Calculated properties

crystal; symmetry; functional; result
MnRhAgSn; #216; DFT-PBEsol; "volume of the unit cell 256.1 Å³; number of atoms in the cell 16; volume per atom 16.01 Å³"
TiWTaC3; #156; WC; "volume of the unit cell 62.75 Å³; number of atoms in the cell 6; volume per atom 10.46 Å³"
BeLu2P2S; #187; DFT-PBE; cell volume V (Z = 1) 143.2 Å³
Ti4PN2S; P-6m2; DFT-HSE06; "volume of the unit cell 95.16 Å³; number of atoms in the cell 8; volume per atom 11.89 Å³"
Li2N2C2SO; #6; SevenNet-l3i5+D3(BJ) (machine-learned potential); conventional cell volume (Z = 1) 117.9 Å³
CoPd3Ge2Si2; #6; optB88-vdW; "volume of the conventional unit cell 122.4 Å³; number of formula units Z 1"
Nb2IrAl3; P63/mmc; DFT-PBEsol; unit-cell volume (Z = 2) 183.1 Å³
NdFeCoGe2; #119; DFT-PBEsol; cell volume V (Z = 2) 160.1 Å³
α-Cu2V2O7; -; DFT-r2SCAN; "volume of the conventional unit cell 1124 Å³; number of atoms in the cell 88"
Be4SO3; #74; DFT-HSE06; cell volume (32 atoms) 285.2 Å³
Mg2SSe; Cm; DFT-PBE; "cell volume V 610.8 Å³; number of formula units Z 6"
Ga4AlAs5; #160; PET-MAD-S 1.6+D3(BJ) (machine-learned potential); "unit-cell volume (hexagonal axes) 674.1 Å³; number of formula units Z 3; volume per atom 22.47 Å³"
CaLa2BiO6; #148; r2SCAN+rVV10; "unit cell volume (hexagonal axes) 477.6 Å³; number of formula units Z 3"
La2Fe2Ni15; #166; DFT-r2SCAN; cell volume (hexagonal axes, 57 atoms) 735.3 Å³
IrPdB; Fdd2; DFT-r2SCAN; unit cell volume (Z = 16) 594.7 Å³
cubic KTaO3; -; B3LYP; "conventional cell volume 64.78 Å³; number of atoms in the cell 5"
La4Ag2CdGa; #166; DFT-PBEsol; "cell volume (hexagonal axes) 644.0 Å³; number of atoms in the cell 24"
BaAgAs; #194; PBE+D3(BJ); "volume of the conventional unit cell 163.2 Å³; number of atoms in the cell 6"
CaAlNbO5; #9; PBE0; "cell volume 403.5 Å³; number of atoms in the cell 32"
chalcopyrite CdGeAs2; I-42d; optB88-vdW; unit cell volume (Z = 4) 428.5 Å³
ZrTiS2Se2; #156; MACE-MPA-0+D3(BJ) (machine-learned potential); "cell volume V 129.5 Å³; number of formula units Z 1"
B2 CsCl; -; vdW-DF3-opt2; cell volume (2 atoms) 67.68 Å³
α-quartz SiO2; -; revPBE; unit cell volume (Z = 3) 120.1 Å³
t-HfO2; -; DFT-PBE; cell volume V (6 atoms) 67.34 Å³
V2GaC MAX phase; -; DFT-r2SCAN; "unit cell volume 94.24 Å³; number of formula units Z 2"
perovskite BaZrS3; Pnma; r2SCAN+rVV10; "unit cell volume 497.8 Å³; number of atoms in the cell 20"
Ag3VTe4; #215; DFT-r2SCAN; cell volume V (8 atoms) 263.1 Å³
Cd8SeTe7; #25; MACE-MPA-0 (machine-learned potential); cell volume V (16 atoms) 574.6 Å³
NaZnP; #62; HSE06+D3; cell volume (Z = 4) 199.9 Å³
Li2BeCl4; #31; r2SCAN0; "conventional cell volume (Z = 2) 291.5 Å³; volume per atom 20.82 Å³"
MgZrH4; P4/mmm; DFT-r2SCAN; cell volume V (Z = 1) 52.86 Å³
Ba2V2O7; #2; DFT-HSE06; unit cell volume (44 atoms) 734.4 Å³